Computed values

| crystal | symmetry | method | total spin moment [μB per formula unit] |
|---|---|---|---|
| CsInSn2Te6 | P1 | r²SCAN+rVV10 | 0.00 |